- rhombohedral Bi<sub>2</sub>Sb<sub>2</sub>S<sub>3</sub> in #166: r²SCAN+rVV10 density ρ 6.48 g/cm3, decomposition energy (negative if stable) 36 meV per atom, cohesive energy per atom 3.13 eV per atom, DOS at the Fermi level 0.03 per eV per atom